Simulation summary

| crystal | symmetry | theory | result |
|---|---|---|---|
| ZrSeHCl | R3m, #160 | MACE-MPA-0+D3(BJ) (machine-learned potential) | unit-cell volume (hexagonal axes, Z = 3) 225.6 Å³; volume per atom 18.80 Å³ |
| TiAlSe3 | Pnma, #62 | DFT (PBEsol) | unit cell volume (Z = 4) 393.8 Å³ |
| AgAsO2 | P21/m, #11 | hybrid DFT (HSE06) | cell volume 120.9 Å³; number of formula units Z 2; volume per atom 15.11 Å³ |
| ZnPbSSe | P3m1 | PET-OMAD-S (machine-learned potential) | unit cell volume 110.5 Å³; number of formula units Z 1; volume per atom 27.63 Å³ |